DFT results

Q: What does r2SCAN meta-GGA give for Ba2YTaO6 in Fm-3m?
A: The distance to the next valence band is 0.00 eV.

Task: estimate the r2SCAN meta-GGA result for Fe₉Ga(312) in P4/m, No. 83.
Answer: work function 4.1 eV

Q: What does r2SCAN+rVV10 give for C₁₀H₁₀BrNS in P-1, No. 2?
A: The energy above hull is 219 meV/atom, the cohesive energy is 4.80 eV/atom and the density is 1.73 g/cm³.

Q: What does r2SCAN meta-GGA give for AgCu₄(PO₄)₃ in C2/c, No. 15?
A: The electron mass (at 5° from the normal to the bc plane) is 6.7 m_e.

Task: estimate the HSE06 hybrid DFT result for TlNaCdS2 in P2/c.
Answer: calculated smallest direct gap 2.299 eV

Task: estimate the r2SCAN+rVV10 result for the (010) surface of C10H12Br4N2Pb in C2/m (ending in half a plane of Br over 4 H).
Answer: surface energy 0.2 J/m2

Q: What does r2SCAN meta-GGA give for CsInI2 in C2/c?
A: The lowest optical phonon at the zone centre (negative if imaginary) is 18.52 cm⁻¹, the mean electronic relative permittivity is 3.695 and the long-wavelength refractive index (mean over directions) is 1.922.

Q: What does r2SCAN with HSE06 band edges give for Sb_Na in Na₃SbO₃ in I-43m, No. 217?
A: The transition level above valence band (-1/-2) is 3.65 eV and the transition level below conduction band (-1/-2) is 0.43 eV.

Task: estimate the Boltzmann equation in PET-MAD, on a structure that the potential relaxed and DFT didn't result for RbLaHgTe₃ in Pnma, No. 62 (temperature: 300).
Answer: share of the lattice thermal conductivity that is tunnelling between modes at 300 K by the Boltzmann equation in a learned potential 22.39 %, share of the heat-carrying phonons' scattering that is by four-phonon collisions at 300 K by the Boltzmann equation in a learned potential 18.9 %, free path beyond which half of the heat is carried at 300 K by the Boltzmann equation in a learned potential 5.9 nm, lattice thermal conductivity along a at 300 K by the Boltzmann equation in a learned potential 0.36 W/(m K), lattice thermal conductivity along b at 300 K by the Boltzmann equation in a learned potential 0.63 W/(m K) and lattice thermal conductivity along c at 300 K by the Boltzmann equation in a learned potential 0.18 W/(m K)

Task: estimate the r2SCAN meta-GGA result for BaPd₂SbAs in I4/mmm, No. 139.
Answer: states at Fermi level with spin-orbit coupling 0.39 per eV per atom

Task: estimate the r2SCAN+rVV10 result for RbLiPaTe₄ in P2₁/m, No. 11.
Answer: field gradient Vzz (Rb) 1.73 ×10²¹ V/m², field gradient's asymmetry (Rb) 0.58, quadrupole coupling size (Rb) 5.59 MHz, highest NQR line (Rb) 2.95 MHz, field gradient Vzz (Li) -0.09 ×10²¹ V/m² and field gradient's asymmetry (Li) 0.95

Task: estimate the PET-MAD-S 1.6 (machine-learned potential) result for Al₅AsSb₄ in R3m, No. 160 (at 3 GPa).
Answer: lowest optical phonon at the zone centre (negative if imaginary) 36.35 cm⁻¹

Task: estimate the HSE06+BSE result for C₄H₈N₃O₄As in P1, No. 1.
Answer: binding energy of the lowest direct exciton 1.669 eV, energy of the lowest bright exciton 3.148 eV and refractive index at 589 nm with excitons 1.853

Q: What does r2SCAN+rVV10 give for amorphous In₀.₅Si₀.₃Zn₀.₂Ox (remark: a learned potential made the glass)?
A: The harmonic heat capacity (100 K) is 0.197 J/(g K), the harmonic heat capacity (150 K) is 0.284 J/(g K), the harmonic heat capacity (200 K) is 0.352 J/(g K), the harmonic heat capacity (250 K) is 0.404 J/(g K), the harmonic heat capacity (300 K) is 0.443 J/(g K) and the harmonic heat capacity (400 K) is 0.498 J/(g K).

Q: What does r2SCAN meta-GGA give for Pt₅Ge in C2/m, No. 12?
A: The shear modulus is 53 GPa and the Young's modulus is 147 GPa.

Q: What does r2SCAN + SOC give for Cs₂YbCl₄ in I4/mmm, No. 139 (remark: The undoped crystal's own electrons and holes change the coefficient by 10 μV/K or more up to 10¹⁹ per cm³ at 300 K, up to 10²¹ at 600 K and up to 10²¹ at 900 K, and the second set's often at heavier doping and lower temperature too. Those values, of which some even have their sign reversed, hang on the gap, and on giving electrons and holes the same relaxation time. r2SCAN usually makes a gap too narrow; The holes are so heavy that they may hop rather than move in bands, which the calculation assumes)?
A: The undoped Seebeck coefficient (300 K) is -461 μV/K, the undoped Seebeck coefficient (600 K) is -234 μV/K and the undoped Seebeck coefficient (900 K) is -194 μV/K.

Q: What does r2SCAN meta-GGA give for Al₅As₂PSe₃ in Pmm2, No. 25?
A: The static dielectric constant is 9.

Q: What does r2SCAN meta-GGA give for ZrSnO₄ in I-4m2, No. 119 (+1.6% (001) biaxial strain)?
A: The lowest optical phonon at the zone centre (negative if imaginary) is 143.8 cm⁻¹, the mean lattice thermal conductivity at 300 K is 19.87 W/(m K), the lattice thermal conductivity across the c axis at 300 K is 23.38 W/(m K), the lattice thermal conductivity along the c axis at 300 K is 12.85 W/(m K) and the mean lattice thermal conductivity at 300 K with a single isotope of each element is 20.25 W/(m K).

Task: estimate the GFN1-xTB (tight binding) result for Al₈PAs₅Sb₂ in R3m, No. 160 (+1% (11-20) biaxial strain).
Answer: energy relative to the unstrained cell 1.566 meV/atom and mean in-plane stress, positive in tension 1.131 GPa

Q: What does HSE06 + SOC give for n-type conduction in rock-salt strontium oxide in Fm-3m, No. 225?
A: The Seebeck coefficient at 900 K (doping 1e+18 per cm³) is -657 μV/K, the Seebeck coefficient at 900 K (doping 1e+19 per cm³) is -459 μV/K, the Seebeck coefficient at 900 K (doping 1e+20 per cm³) is -265 μV/K and the Seebeck coefficient at 900 K (doping 1e+21 per cm³) is -100 μV/K.

Task: estimate the r2SCAN meta-GGA result for Y3GaO6 in Cmc21.
Answer: elastic constant (C11) 267 GPa, elastic constant (C12) 80.1 GPa, elastic constant (C13) 92.4 GPa, elastic constant (C22) 251 GPa, elastic constant (C23) 91.8 GPa and elastic constant (C33) 314 GPa

Q: What does r2SCAN meta-GGA give for SrTaNO₂ in Ima2, No. 46?
A: The hole mass (harmonic mean over directions) is 0.509 m_e.

Q: What does r2SCAN meta-GGA give for MgCuP(10-10) in P-62m, No. 189 (film 5.4 angstroms in thickness)?
A: The mean distance to the nearest neighbour is 2.419 Å, the distance between the film's outermost nuclei is 4.264 Å and the shortest distance between two atoms is 2.315 Å.

Q: What does GGA-PBEsol give for the (100) surface of Ca2ZnN2 in I4/mmm (7.1 Å film)?
A: The surface energy is 1.3 J/m2.

Q: What does r2SCAN meta-GGA give for CsLuW₂O₈ in P2/c, No. 13?
A: The field gradient Vzz (Cs) is 7.84 ×10²¹ V/m², the field gradient's asymmetry (Cs) is 0.35, the quadrupole coupling size (Cs) is 0.650 MHz, the highest NQR line (Cs) is 0.138 MHz, the field gradient Vzz (Lu) is 7.59 ×10²¹ V/m² and the field gradient's asymmetry (Lu) is 0.58.

Q: What does HSE06 hybrid DFT give for HgSbSe2I in C2/m?
A: The volume is 32 Å³/atom.

Q: What does r2SCAN meta-GGA give for rock-salt CaSe in Fm-3m?
A: The shear modulus is 36 GPa and the Young's modulus is 88 GPa.

Task: estimate the r2SCAN meta-GGA result for CaAg₂(101) in Imma, No. 74 (top layer Ca, then 2 Ag).
Answer: tensile surface stress averaged over directions 0.3 N/m

Q: What does r2SCAN meta-GGA give for BaLaAg₁₀ in Pmmm, No. 47?
A: The reflectance (450 nm) is 57 %, the reflectance (550 nm) is 68 %, the reflectance (633 nm) is 71 % and the reflectance (650 nm) is 71 %.

Task: estimate the vdW-DF-C09 result for Ga₄Te₂SeS in R3m, No. 160.
Answer: formation energy -0.5 eV/atom

Q: What does GGA-PBEsol give for Zr₄Pt₄PbGeSn₂ in Cm, No. 8?
A: The bulk modulus is 147 GPa.

Q: What does r2SCAN meta-GGA give for Sc4SnSiC2 in P-6m2?
A: The nearest neighbours (Sc–C) is 2.26 Å, the nearest neighbours (Sc–Si) is 2.90 Å and the nearest neighbours (Sc–Sn) is 3.19 Å.